Computed values

optB88-vdW run on W2MoSi [Ama2, no. 40] finished: volume of the unit cell (16 atoms) = 241.0 Å³, volume per atom = 15.06 Å³
r2SCAN meta-GGA run on Bi2SiO5 [Aem2, no. 39] finished: volume of the unit cell = 443.2 Å³, number of formula units Z = 4
PET-OMat-S (machine-learned potential) run on Sr2MnRePb4 [I-4m2, no. 119] (remark: doubtful: it relaxed to a cell whose proportions differ from the given one's by over 8%) finished: volume of the unit cell = 474.9 Å³, number of formula units Z = 2
DFT-LDA run on YbPt3 [Pm-3m] finished: volume of the unit cell (Z = 1) = 62.18 Å³
r2SCAN+U run on CsTlPuCl6 [Cc, no. 9] finished: volume of the unit cell (Z = 4) = 1168 Å³
rVV10 run on HfO2 [P-3m1] finished: volume of the unit cell = 42.36 Å³, number of formula units Z = 1
HSE06 hybrid DFT run on HfSeH2 [R3m, no. 160] finished: volume of the unit cell (hexagonal axes, Z = 3) = 143.0 Å³
SevenNet-l3i5 (machine-learned potential) run on La2Fe2CoPtB4 [C222] finished: volume of the unit cell (Z = 2) = 292.5 Å³
optB88-vdW run on ZrAu3 [Pmmn] finished: volume of the unit cell = 149.1 Å³, number of formula units Z = 2
MS-PBEl run on Al5N3As2 [C2] finished: volume of the unit cell (20 atoms) = 290.1 Å³
N12 run on ZrAgZn2 [Fm-3m, no. 225] finished: volume of the unit cell = 264.9 Å³, number of formula units Z = 4
r2SCAN meta-GGA run on Ta8Ni8GeSi7 [Pm, no. 6] finished: volume of the unit cell (24 atoms) = 327.4 Å³
DFT (PBEsol) run on KLiCdO2 [C2/m, no. 12] finished: volume of the unit cell = 302.3 Å³, number of atoms in the cell = 20
PBE+D3(BJ) run on WMoTe4 [Pmn21] finished: volume of the unit cell = 294.1 Å³, number of atoms in the cell = 12, volume per atom = 24.51 Å³
MACE-MPA-0 (machine-learned potential) run on Zn2GeSiN4 [Pc, no. 7] finished: volume of the unit cell (16 atoms) = 179.8 Å³, volume per atom = 11.23 Å³
PET-OMat-S (machine-learned potential) run on MgGaSbS [R3m, no. 160] finished: volume of the unit cell (hexagonal axes, 12 atoms) = 322.7 Å³
r2SCAN meta-GGA run on TiNb2Mo4 [R3m, no. 160] finished: volume of the unit cell (hexagonal axes) = 354.5 Å³, number of atoms in the cell = 21
DFT (PBE) run on cubic perovskite PbZrO3 finished: volume of the unit cell = 73.55 Å³, number of formula units Z = 1
rVV10 run on Hf3TiSe8 [P2/m] finished: volume of the unit cell = 299.9 Å³, number of formula units Z = 1
r2SCAN meta-GGA run on LiLuF4 [I41/amd] finished: volume of the unit cell = 302.4 Å³, number of atoms in the cell = 24
MACE-MPA-0 (machine-learned potential) run on MnFe [R-3m, no. 166] finished: volume of the unit cell (hexagonal axes) = 63.98 Å³, number of formula units Z = 3
HSE06 hybrid DFT run on MgZnSSe [Pmm2, no. 25] finished: volume of the unit cell = 91.67 Å³, number of formula units Z = 1
rev-vdW-DF2 run on HfTaSnTe6 [P3m1, no. 156] finished: volume of the unit cell (9 atoms) = 267.2 Å³
DFT (PBEsol) run on NbMo5 [Cmmm, no. 65] finished: volume of the unit cell = 187.7 Å³, number of formula units Z = 2